Computed values

- cubic Ta3CoAl2N (Fd-3m): r2SCAN meta-GGA second-order elastic constant C11 433 GPa, second-order elastic constant C12 125 GPa, second-order elastic constant C44 158 GPa
- tetragonal CsRbFeF6 (I-4m2): r2SCAN+U E_above_hull 8 meV/atom, ρ 3.83 g/cm3
- rhombohedral GaHf4S8 (R-3m): r2SCAN meta-GGA N(EF) with SOC 0.32 per eV per atom
- cubic ordered CoGa0.5Al0.5 (Fm-3m): r2SCAN meta-GGA color coordinate L* 77, CIE 1976 a* coordinate -1, CIELAB b* 12, CIELAB chroma 12
- orthorhombic Na2HgGe (Cmcm): r2SCAN+rVV10 incompressibility 26 GPa
- Ag(111) on Bi2O3(010) (bismite structure): r2SCAN+rVV10 (remark: this method failed a lab check: a work of adhesion's change between two substrates) W_sep 0.55 J m-2, W_adh (upper limit 2 × metal surface energy) 0.55 J m-2, wetting angle θ 124 deg
- C13H7F4N (P21): r2SCAN+rVV10 shifted to the HSE06 gap direct-transition absorption onset at α = 1 × 10⁴ cm⁻¹ 3.57 eV, computed excess of the optical onset over the energy gap 0.52 eV, direct-transition absorption onset at α = 10 × 10⁴ cm⁻¹ 3.58 eV, absorption coefficient at 589 nm from direct transitions 0.00 per μm, limiting efficiency of a 0.5-micrometre-thick solar cell based on the direct absorption spectrum 0.8 %
- tetragonal V3WRe5Al (I4/mmm): r2SCAN meta-GGA ρ 15.17 g/cm3, energy relative to competing phases 9 meV/atom, cohesive energy Ec 6.68 eV/atom, density of states at the Fermi energy 0.40 per eV per atom
- monoclinic ordered AgTe1.5S0.5 (Cc): GGA-PBEsol G_Hill 18.89 GPa, isotropic Young's modulus in the Voigt–Reuss–Hill (VRH) scheme 50.71 GPa, polycrystalline transverse sound velocity 1.607 km s⁻¹, θD from elastic constants 186.7 K
- tetragonal Y4Mg5 (I4/mmm): r2SCAN meta-GGA formation energy per atom -0.04 eV/atom
- Mn2VO3(PO4) (Cm), at 300 K: r2SCAN+U lattice contribution to the thermal conductivity 2.7 W/m-K, kL (no isotope scattering) 2.7 W/m-K, κ_lat (grain size 100 nm) 2.2 W/m-K, lattice thermal diffusivity 1.1 mm²/s, volumetric heat capacity at constant volume 2.45 MJ/(m³ K), anharmonic linewidth/frequency (heat-capacity-weighted, %) 3.9
- Sc2PtAl8 (P4/mmm): r2SCAN meta-GGA volume-normalized absorption cross section of a small nanosphere in water (400–700 nm) 11 μm²/μm³, volume-normalized absorption cross section of a small nanosphere in water (700–1350 nm) 5.1 μm²/μm³
- orthorhombic Ca2Ag3Sn (Fmmm): r2SCAN meta-GGA computed band-gap energy (incl. SOC) 0.00 eV
- tetragonal Pd6CuSn2 (P42/mnm), Ni_Pd defect (13-fold site), 1 of 24 replaced: r2SCAN meta-GGA DOS within ~0.4 eV of EF 0.391 states/eV per atom
- orthorhombic Rb2MnSe2 (Ibam), at 300 kelvin: r2SCAN+rVV10 percentage ratio of third-order to harmonic forces under classical thermal sampling 26, percentage contribution of four-phonon processes to the scattering of heat-carrying phonons 13, coherence contribution to lattice thermal conductivity in percent 11
- rhombohedral ordered Sr0.5Ca1.5NF (R-3m): HSE06 hybrid DFT computed lowest direct bandgap 2.91 eV, computed band-gap energy (incl. SOC) 2.83 eV, ρ 3.48 g/cm3, energy relative to competing phases 15 meV/atom